Computed values

Crystal  Symmetry  System  Theory  γ [mJ/(mol K²)]
hafnium niobium phosphide (HfNb$_6$P$_4$)  P$\bar{6}$m2  -  PBEsol+DMFT  28.06
Ta2NbWIr  Fmm2  -  PBEsol+DMFT  6.795
Ti6Si2BC  C2/m  +2% biaxial strain in the (001) plane  PBEsol+DMFT  18.48
TiSbP3  Pm  -  PBEsol+DMFT  6.390
cobalt nitride (CoN)  F$\bar{4}$3m  -  PBEsol+DMFT  5.156
FeAl intermetallic  Pm$\bar{3}$m  ε$_{biax}$ = +0.8% in the (111) plane  PBEsol+DMFT  11.478
Co$_2$Pt$_2$NiAl intermetallic  C2/m  (010) facet, t$_{film}$ = 5.5 Å  PBEsol+DMFT  79.38
RhPd4Ni4  I4/mmm  -  PBEsol+DMFT  103.77
Cu$_2$Co$_2$PtNi intermetallic  P4/mmm  ε$_{biax}$ = +0.5% in the (001) plane  PBEsol+DMFT  133.32
titanium carbide (Ti$_2$C)  P$\bar{3}$m1  -  PBEsol+DMFT  4.845
VS  P-6m2  -  PBEsol+DMFT  5.002
VIr$_2$ intermetallic  I4$_1$/amd  (001) facet, t$_{film}$ = 11.5 Å  PBEsol+DMFT  11.667
strontium copper oxide (SrCu$_3$O$_4$)  Cmmm  -  PBEsol+DMFT  25.192
titanium nitride (Ti$_2$N)  P$\bar{3}$1m  -  PBEsol+DMFT  6.609
iridium ruthenium oxide (IrRuO$_4$)  P$\bar{4}$2$_1$m  superlattice with a 2 + 2 repeat  PBEsol+DMFT  10.200
TaPd5  Cmmm  -  PBEsol+DMFT  6.558